Computed values

## yttrium tin carbide (Y₂₀Sn₁₂C) [P2/m, no. 10]
DFT (r2SCAN) results
states at Fermi level with spin-orbit coupling: 0.50 per eV per atom

## magnesium rhodium iridium carbide (MgRh₂IrC) [P4/mmm, no. 123]
DFT (r2SCAN) results
states at Fermi level with spin-orbit coupling: 0.63 per eV per atom
cohesive energy with spin-orbit coupling: 5.43 eV/atom

## Mg-In-Sn compound Mg₃In₂Sn₃ [Immm, no. 71]
DFT (r2SCAN) results
states at Fermi level with spin-orbit coupling: 0.38 per eV per atom

## TiNbTe4 [P2/m]
r2SCAN+rVV10 results
states at Fermi level with spin-orbit coupling: 0.60 per eV per atom

## Sc-Mn-Sn compound ScMn₂Sn₂ [I4/mmm, no. 139]
DFT (r2SCAN) results
states at Fermi level with spin-orbit coupling: 0.47 per eV per atom

## palladium gold boride (Pd₁₂AuB₄) [Im3̄, no. 204]
DFT (r2SCAN) results
states at Fermi level with spin-orbit coupling: 0.39 per eV per atom

## Pb₂As₂Po₅ [P3̄m1, no. 164]
r2SCAN+rVV10 results
states at Fermi level with spin-orbit coupling: 0.06 per eV per atom

## palladium copper antimonide (Pd₅Cu₂Sb) [I4/mmm, no. 139]
DFT (r2SCAN) results
states at Fermi level with spin-orbit coupling: 0.53 per eV per atom